DFT results

DFT (r2SCAN) predicts that LiNdGeO4 (Pbcn) has an electron mass (along a) of 0.44 m_e, an electron mass (along b) of 0.48 m_e and an electron mass (along c) of 0.57 m_e.
MS2 gives YHf₂Co₃ (No. 123) (remark: doubtful: it includes the strain energy of another functional's geometry) a formation energy of -0.5 eV/atom.
r2SCAN+rVV10 gives ReSeS (No. 2) (temperature: 300) a lattice thermal conductivity in r2SCAN with dispersion forces at 300 K in the best direction of 46.4 W/(m K), a mean lattice thermal conductivity with one isotope of each element at 300 K by the Boltzmann equation in r2SCAN of 29.11 W/(m K), a share of the heat-carrying phonons' scattering that is by four-phonon collisions at 300 K by the Boltzmann equation in r2SCAN of 1.0 %, a free path beyond which half of the heat is carried at 300 K by the Boltzmann equation in r2SCAN of 158.6 nm, a lattice thermal conductivity along a at 300 K by the Boltzmann equation in r2SCAN of 45.62 W/(m K) and a lattice thermal conductivity along b at 300 K by the Boltzmann equation in r2SCAN of 38.07 W/(m K).
hybrid DFT (HSE06) predicts that a vacancy on the O sublattice next to a B atom occupying a Si lattice site in hafnon (HfSiO₄) has a binding energy (positive if they attract) (Fermi level at the valence band's top) of 1.35 eV, a binding energy (positive if they attract) (Fermi level at mid-gap) of 2.44 eV and a binding energy (positive if they attract) (between neutral defects) of 3.65 eV.
DFT (r2SCAN) predicts that Ba2Cu4USe6 (P21/c) has a nearest neighbours (Cu–Se) of 2.41 Å, a nearest neighbours (U–Se) of 2.85 Å and a nearest neighbours (Ba–Se) of 3.23 Å.
DFT (r2SCAN) gives Rh₄ZnB₃ (No. 47) a mean Bader basin volume (Rh) of 14.3 Å³, a mean Bader basin volume (Zn) of 11.4 Å³ and a mean Bader basin volume (B) of 6.8 Å³.
r2SCAN+SOC gives BaSrZn₂SiAl (No. 156) (remark: doubtful: the average over energy may be far from the value at the Fermi level itself, and can even change the other way) a density of states within about 0.2 eV of the Fermi level of 0.517 states/eV per atom.
HSE06+SOC gives holes in the valence band of β-Ge₃N₄ (No. 176) a highest power factor over relaxation time (300 K) of 16 ×10¹⁰ W/(m K² s), a highest power factor over relaxation time (600 K) of 31 ×10¹⁰ W/(m K² s) and a highest power factor over relaxation time (900 K) of 40 ×10¹⁰ W/(m K² s).